Computed values

1. Zn2GaSbO6 in R3: r2SCAN meta-GGA calculated band gap of the nonpolar reference structure 2.26 eV